[r2SCAN+rVV10] (001)-oriented Ga₂Se₅ surface (space group C2/m, no. 12): E_surf = 0.19 J m⁻²
[r²SCAN] Sc2AlSi2 (space group P4/mbm), (110) surface: E_surf = 1.46 J m⁻²
[r²SCAN] Ag8InGa7O16 (space group R-3m), (01-12) surface: E_surf = 0.78 J m⁻²
[GGA-PBEsol] (001)-oriented V₃W surface (space group Cmcm, no. 63), 6.4 Å film: E_surf = 3.00 J m⁻²
[r²SCAN] (103)-oriented Ta₄CrSi₃ surface (space group I4/mcm, no. 140): E_surf = 2.85 J m⁻²
[r2SCAN+rVV10] (01-11)-oriented Cs₃H₂I surface (space group P-3m1, no. 164): E_surf = 0.19 J m⁻²
[r2SCAN+SOC] (110)-oriented RuRh₂Pd surface (space group P4/mmm, no. 123), 7.6 Å film: E_surf = 2.52 J m⁻²
[r²SCAN] Li2Ni12Si7 (space group P-6), (10-11) surface, no spin: E_surf = 1.80 J m⁻²
[r²SCAN] 6H-SiC (space group P63mc), (21-30) surface: E_surf = 3.30 J m⁻²; vs experimental value: SiC (hexagonal, P63mc): mean surface energy = 3 J/m²
[GGA-PBEsol] (031)-oriented HfTi₂Co₄Sn₂Sb surface (space group Imm2, no. 44): E_surf = 1.90 J m⁻²
[r²SCAN] (101)-oriented BaYMn₂O₅ surface (space group P4/mmm, no. 123), terminated by half a plane of Ba over O: E_surf = 1.01 J m⁻²
[r²SCAN] (011)-oriented Ti₄AlC₂ surface (space group Cmcm, no. 63): E_surf = 2.28 J m⁻²
[mBEEF] (110)-oriented Ca₂AuGa surface (space group P4/mmm, no. 123), 7.6 Å film (remark: doubtful: it includes the strain energy of another functional's geometry): E_surf = 0.71 J m⁻²
[GGA-PBEsol] (11-20)-oriented RbLiRhF₆ surface (space group P312, no. 149), 5.3 Å film: E_surf = 0.69 J m⁻²
[HSE] (110)-oriented Fe₅PtPd₃Ni surface (space group P4mm, no. 99), 3.7 Å film (remark: doubtful: it includes the strain energy of another functional's geometry): E_surf = 1.69 J m⁻²
[r2SCAN+rVV10] (10-11)-oriented YAgTeS surface (space group R-3m, no. 166), terminated by Te over Ag: E_surf = 0.72 J m⁻²
[r2SCAN+U] (001)-oriented DyFeO₃ orthoferrite surface, terminated by 2 O over O: E_surf = 1.54 J m⁻²
[r²SCAN] (100)-oriented SnTaO₃ surface (space group C2, no. 5), 10.3 Å film: E_surf = 0.74 J m⁻²
[r²SCAN] (10-1)-oriented YFeSi₂ surface (space group P2₁/m, no. 11), terminated by Si over Si and Fe: E_surf = 1.94 J m⁻²
[r²SCAN] LuNbO₄ (lutetium niobate) (space group C2/m, no. 12), (001) surface plane, 13.5 Å film: E_surf = 1.13 J m⁻²
[PET-OMat-S (machine-learned potential)] CaGa2SiN4 (space group I-42m), (100) surface, 4.9 Å film: E_surf = 1.85 J m⁻²
[GGA-PBEsol] RbNbCl6 (space group R-3m), (11-20) surface, 4.8 Å film: E_surf = 0.03 J m⁻²
[r²SCAN] (10-11)-oriented WC-type molybdenum phosphide surface: E_surf = 2.11 J m⁻²
[r2SCAN+rVV10] (10-2)-oriented CsAsTe₂ surface (space group P2₁/c, no. 14): E_surf = 0.22 J m⁻²
[r²SCAN] V4Ni2P3 (space group Amm2), (010) surface, 10.5 Å film: E_surf = 2.19 J m⁻²
[r²SCAN] (101)-oriented ThFeIr₂ surface (space group P4/mmm, no. 123): E_surf = 1.14 J m⁻²
[GGA-PBEsol] Cr (chromium metal) (space group Pm-3n, no. 223), (111) surface plane, 4.2 Å film (remark: doubtful): E_surf = 3.90 J m⁻²; vs experimental value: Cr (bcc, Im-3m): mean surface energy = 2.32 J/m² (best value, extrapolated to 0 K)
[r²SCAN] (11-20)-oriented ZrSn₂O₆ surface (space group P-31m, no. 162): E_surf = 1.36 J m⁻²
[r²SCAN] Ca2PbN2 (space group P42/mbc), (110) surface: E_surf = 0.59 J m⁻²
[r²SCAN] Mg2FePtO6 (space group R3), (0001) surface (remark: may be polar): E_surf = 1.02 J m⁻²
[GGA-PBEsol] (010)-oriented CsK₂Cl₃ surface (space group Immm, no. 71), 13.1 Å film: E_surf = 0.09 J m⁻²
[r²SCAN] (100)-oriented MnCo₅Ga₆ surface (space group Immm, no. 71): E_surf = 1.36 J m⁻²